Computed values

DFT-PBE gives KGdGeS$_{4}$ [No. 4] a D$_{calc}$ of 3.53 g/cm^3, a signed distance to the hull of all other phases (positive above) of -17 meV/atom and a cohesive energy of the solid of 4.20 eV/atom.

DFT-PBEsol predicts that Ti$_{2}$PbCN$_{2}$ [No. 156] has a D$_{calc}$ of 7.803 g/cm^3, a nearest-neighbor distance averaged over all atoms of 2.139 Å, an a of 3.123 Å, a unit cell dimension c of 8.640 Å and a mean distance between the lead site and the 6 closest atoms of 2.759 Å.